Calculated properties

## Cr₂(SO₄)₃ [R3̄, rhombohedral]
r²SCAN+U results
S_vib at 50 K: 15 J/(mol K)
S_vib at 100 K: 60 J/(mol K)
S_vib at 200 K: 163 J/(mol K)
S_vib at 298 K: 255 J/(mol K)
S_vib at 600 K: 474 J/(mol K)
S_vib at 1000 K: 668 J/(mol K)
experiment: standard entropy = 258.8 J/(mol K) (hexagonal, 298 K)

## Bi2Sn3Se6 [R-3m]
r²SCAN+rVV10 results
S_vib at 50 K: 96 J/(mol K)
S_vib at 100 K: 233 J/(mol K)
S_vib at 200 K: 407 J/(mol K)
S_vib at 298 K: 513 J/(mol K)
S_vib at 600 K: 703 J/(mol K)
S_vib at 1000 K: 843 J/(mol K)

## Sr₂PdH₄ [Pnma, orthorhombic]
DFT (r2SCAN) results
S_vib at 50 K: 19.6 J/(mol K)
S_vib at 100 K: 55.3 J/(mol K)
S_vib at 200 K: 110.6 J/(mol K)
S_vib at 298 K: 153.3 J/(mol K)
S_vib at 600 K: 246.4 J/(mol K)
S_vib at 1000 K: 326.2 J/(mol K)

## LiH [Fm3̄m, cubic]
DFT (r2SCAN) results
S_vib at 50 K: 0.2 J/(mol K)
S_vib at 100 K: 2.0 J/(mol K)
S_vib at 200 K: 9.8 J/(mol K)
S_vib at 298 K: 18.6 J/(mol K)
S_vib at 600 K: 42.6 J/(mol K)
S_vib at 1000 K: 64.8 J/(mol K)
experiment: standard entropy = 20.6 J/(mol K) (cubic, 298 K)

## BaZnP₂O₇ [P1̄, triclinic]
DFT (r2SCAN) results
S_vib at 50 K: 20 J/(mol K)
S_vib at 100 K: 63 J/(mol K)
S_vib at 200 K: 144 J/(mol K)
S_vib at 298 K: 210 J/(mol K)
S_vib at 600 K: 360 J/(mol K)
S_vib at 1000 K: 487 J/(mol K)

## BaMgVF₆ [P3̄1c, trigonal]
r²SCAN+U results
S_vib at 50 K: 26.1 J/(mol K)
S_vib at 100 K: 72.9 J/(mol K)
S_vib at 200 K: 163.8 J/(mol K)
S_vib at 298 K: 235.8 J/(mol K)
S_vib at 600 K: 379.8 J/(mol K)
S_vib at 1000 K: 491.4 J/(mol K)

## Gd₂Si₂O₇ [P2₁/c, monoclinic]
DFT (r2SCAN) results
S_vib at 50 K: 16 J/(mol K)
S_vib at 100 K: 55 J/(mol K)
S_vib at 200 K: 135 J/(mol K)
S_vib at 298 K: 204 J/(mol K)
S_vib at 600 K: 356 J/(mol K)
S_vib at 1000 K: 486 J/(mol K)

## spinel ZnAl₂Se₄
DFT (r2SCAN) results
S_vib at 50 K: 18.9 J/(mol K)
S_vib at 100 K: 67.9 J/(mol K)
S_vib at 200 K: 156.1 J/(mol K)
S_vib at 298 K: 218.4 J/(mol K)
S_vib at 600 K: 335.3 J/(mol K)
S_vib at 1000 K: 423.5 J/(mol K)

## Nd₂SiO₄Se [Pbcm, orthorhombic]
DFT (r2SCAN) results
S_vib at 50 K: 16.8 J/(mol K)
S_vib at 100 K: 54.4 J/(mol K)
S_vib at 200 K: 124.8 J/(mol K)
S_vib at 298 K: 180.0 J/(mol K)
S_vib at 600 K: 297.6 J/(mol K)
S_vib at 1000 K: 394.4 J/(mol K)

## Mg₃PtO₂(BO₃)₂ [C2/m, monoclinic]
DFT (r2SCAN) results
S_vib at 50 K: 6 J/(mol K)
S_vib at 100 K: 29 J/(mol K)
S_vib at 200 K: 108 J/(mol K)
S_vib at 298 K: 185 J/(mol K)
S_vib at 600 K: 371 J/(mol K)
S_vib at 1000 K: 533 J/(mol K)

## perovskite CsCaH₃
DFT (r2SCAN) results
S_vib at 50 K: 17.0 J/(mol K)
S_vib at 100 K: 40.5 J/(mol K)
S_vib at 200 K: 76.5 J/(mol K)
S_vib at 298 K: 105.0 J/(mol K)
S_vib at 600 K: 171.5 J/(mol K)
S_vib at 1000 K: 229.5 J/(mol K)

## KGdW2O8 [C2/c]
DFT (r2SCAN) results
S_vib at 50 K: 23 J/(mol K)
S_vib at 100 K: 76 J/(mol K)
S_vib at 200 K: 178 J/(mol K)
S_vib at 298 K: 260 J/(mol K)
S_vib at 600 K: 438 J/(mol K)
S_vib at 1000 K: 583 J/(mol K)